FeNaSe$_{2}$ in C2/c was studied in r2SCAN meta-GGA, where its volume of the unit cell equals 394.4 Å³ and its number of formula units Z equals 4.